Simulation summary

formula, symmetry, case, method, remark, result, expt.
tetragonal Ga4N2PAs, I-42m, -, PBEsol, -, volume 15.9 Å³/atom, -
monoclinic SrTiGe2O7, C2, -, r2SCAN, signs depend on the cell's orientation, second-harmonic coefficient (d14) -2.96 pm/V; second-harmonic coefficient (d23) 2.87 pm/V; second-harmonic coefficient (d22) -0.83 pm/V; second-harmonic coefficient (d16) -0.23 pm/V, -
BaPt2AlSn, P21/m, -, r2SCAN, -, nearest neighbours (Pt–Al) 2.56 Å; nearest neighbours (Pt–Sn) 2.68 Å; nearest neighbours (Ba–Pt) 3.30 Å, -
Mg2Si2As3P, C2, -, r2SCAN, -, Frohlich binding (hole) 12 meV; Frohlich binding (electron) 12 meV, -
tetragonal Li2CaNbF8, I-4, -, r2SCAN, -, quadrupole coupling size (Nb) 105 MHz; highest NQR line (Nb) 17.6 MHz, -
Sr2AuN, R-3m, -, r2SCAN + spin-orbit coupling, -, r2SCAN gap with the coupling 0.66 eV, -
Mo2TaNbAs6, Cm, at 3 GPa, HSE06, -, volume 17.5 Å³/atom, -
"NbAs (101) [I4_1md] grown on RbSmS2 (10-14) [R-3m], fit 3", -, -, r2SCAN+rVV10, -, shortest distance across 2.46 Å; interface dipole 1.81 eV, -
PbHg3Te4, P-43m, -, SG4, -, lowest optical phonon at the zone centre (negative if imaginary) 11.05 cm⁻¹, -
monoclinic EuAsO2Br, P2_1/m, -, r2SCAN, -, hole mass (along b) 29 m_e, -
NbSbO5, P4/nmm, on the lattice of NbVO5, r2SCAN, -, calculated smallest direct gap 3.200 eV, -
α-B, -, -, PET-OMAD-S (machine-learned potential), -, mean lattice thermal conductivity at 300 K 120.2 W/(m K); lattice thermal conductivity across the c axis at 300 K 105.3 W/(m K); lattice thermal conductivity along the c axis at 300 K 150.0 W/(m K); mean lattice thermal conductivity at 300 K with a single isotope of each element 146.7 W/(m K), "B (phase not stated): thermal conductivity = 27 W/(m K) (near room temperature), thermal conductivity = 28.6 W/(m K) (polycrystal, 293 K); B (rhombohedral, R-3m): thermal conductivity = 27 W/(m K) (298 K)"
monoclinic MgTi2O5, C2/c, conduction electrons, r2SCAN + spin-orbit coupling, -, Seebeck coefficient at 900 K (doping 1e+18 per cm³) -831 μV/K; Seebeck coefficient at 900 K (doping 1e+19 per cm³) -632 μV/K; Seebeck coefficient at 900 K (doping 1e+20 per cm³) -434 μV/K; Seebeck coefficient at 900 K (doping 1e+21 per cm³) -238 μV/K, -
monoclinic Ce4Rh4Si3, C2/c, -, r2SCAN, -, elastic constant (C44) 45.7 GPa; elastic constant (C55) 40.3 GPa; elastic constant (C66) 35.9 GPa; elastic constant (C15) -10.2 GPa; elastic constant (C25) 18.0 GPa; elastic constant (C35) -6.1 GPa, -
tetragonal SiO2, I-42d, phosphorus replacing silicon (PSi), HSE06, -, transition level above valence band (+1/-1) 6.35 eV; transition level below conduction band (+1/-1) 1.36 eV, -
rhombohedral AuScO2, R-3m, -, r2SCAN, -, quadrupole coupling size (O) 4.69 MHz; highest NQR line (O) 1.41 MHz, -
CsIBr2, P63/mmc, -, PBEsol, -, mean electron mass 0.98 m_e, -
amorphous Al51Si20Y15La14 oxide, -, -, r2SCAN+rVV10, a learned potential made the glass; this method failed its lab check; its conductivities tend to be low, Allen-Feldman thermal conductivity (100 K) 0.416 W/(m K); Allen-Feldman thermal conductivity (150 K) 0.602 W/(m K); Allen-Feldman thermal conductivity (200 K) 0.737 W/(m K); Allen-Feldman thermal conductivity (250 K) 0.835 W/(m K); Allen-Feldman thermal conductivity (400 K) 0.996 W/(m K); Allen-Feldman thermal conductivity (500 K) 1.05 W/(m K), -
HfZrO4, P-4m2, "oxygen-site vacancy (VO), site 2g at 0 0.5 0.2", r2SCAN with HSE06 band edges, further charges may be stable, emission width at 300 K (hole capture at charge 0) 0.65 eV, -
orthorhombic Zn3CdTe4, Amm2, -, PBEsol, -, volume 31.0 Å³/atom, -
tetragonal SrEu2Ti2O7, I4/mmm, -, r2SCAN, -, "electrons per atom (filled shells, O 2p) 5.0; band centre from the valence band top (filled shells, O 2p) -4.95 eV", -
chalcopyrite ZnSiP2, I-42d, "native silicon interstitial (Si_{i}), in the growth that favours it most", r2SCAN with HSE06 band edges, -, formation energy with Fermi level at valence band top (charge +2) 2.35 eV; formation energy with Fermi level at valence band top (charge +1) 3.54 eV; formation energy with Fermi level at valence band top (charge 0) 4.51 eV; formation energy with Fermi level at valence band top (charge -1) 6.30 eV, -
Ti2P3, P63/mmc, (20-21) surface, r2SCAN, -, surface energy 1.24 J/m2, -
cubic CaScAl4, F-43m, -, r2SCAN, -, shear modulus 56.4 GPa; Young's modulus 136 GPa; Poisson ratio 0.20; density 2.74 g/cm³; hydrostatic bulk modulus 76.2 GPa; universal anisotropy index 0.01, -
monoclinic WMo2SSe5, Cm, "isolated sheet, 2 layers", PET-OMAD-S+D3(BJ) (machine-learned potential), -, cleavage energy 0.91 J/m2, -
tetragonal CaIn2Bi, I-4m2, -, r2SCAN+rVV10, -, calculated band gap 0.00 eV, -
tetragonal Ba3In2O5Te, P4/mmm, -, r2SCAN, -, electron mass (in the ab plane) 0.23 m_e; electron mass (along c) 0.19 m_e, -
rhombohedral CaMn4S8, R-3m, -, r2SCAN, -, mean Bader charge (Ca) 1.55 e; mean Bader charge (Mn) 1.34 e; mean Bader charge (S) -0.87 e, -
tetragonal Sc2Mg2Ag2AuIn, P-4m2, -, r2SCAN, -, states at Fermi level with spin-orbit coupling 0.46 per eV per atom, -
PdCu2Al3, P4/mmm, -, SevenNet-l3i5 (machine-learned potential), -, shear modulus (Hill average) 14.01 GPa; Young's modulus (Hill average) 40.48 GPa; elastic constant C11 122.1 GPa; elastic constant C12 121.2 GPa; elastic constant C13 123.2 GPa; elastic constant C33 131.8 GPa, -
orthorhombic Ba2AuF6, Cmce, -, r2SCAN, -, mean Bader charge (Ba) 1.73 e; mean Bader charge (Au) 1.10 e; mean Bader charge (F) -0.76 e, -
monoclinic TiVB2, P2_1/c, -, LDA, doubtful: it includes the strain energy of another functional's geometry, energy of formation -0.86 eV/atom, -